Computed values

Tl$_{2}$MnTe$_{3}$O$_{12}$ (#166) by DFT (r2SCAN) => magnetic moment 0.00 μB per atom
GaSnMoO$_{6}$ (#102) by r2SCAN+U => magnetic moment 0.00 μB per atom
Tl2NiMn2O6 (R-3) by r2SCAN+U+rVV10 => magnetic moment 0.36 μB per atom
TlFeIrO$_{6}$ (#149) by r2SCAN+U => magnetic moment 0.00 μB per atom
Tl$_{2}$MnI$_{2}$Br$_{4}$ (#12) by r2SCAN+U+rVV10 => magnetic moment 0.33 μB per atom
YScIn$_{2}$ (#225) by DFT (r2SCAN) => magnetic moment 0.00 μB per atom
BaBiPuO6 (P-31c) by r2SCAN+U => magnetic moment 0.00 μB per atom
Rb$_{9}$In$_{4}$As$_{7}$ (#2) by r2SCAN+rVV10 => magnetic moment 0.00 μB per atom
V$_{3}$Rh$_{2}$Pt (#123) by DFT (r2SCAN) => magnetic moment 0.00 μB per atom
Pr$_{22}$ThOs$_{7}$Tl$_{4}$ (#36) by DFT (r2SCAN) (remark: 4f moments left out) => magnetic moment 0.00 μB per atom
ScMgNiRh (F-43m) by DFT (r2SCAN) => magnetic moment 0.00 μB per atom
Sc$_{6}$PtBi$_{2}$ (#189) by DFT (r2SCAN) => magnetic moment 0.47 μB per atom